Li2SrZn2Ge2 [R-3m, #166] was studied in HSE06 hybrid DFT, where its computed energy gap equals 0.00 eV.
The (001) surface of Cu2GaAlTe2S2 [C2, #5] was studied in r2SCAN meta-GGA, where its surface energy per unit area equals 0.37 J m-2.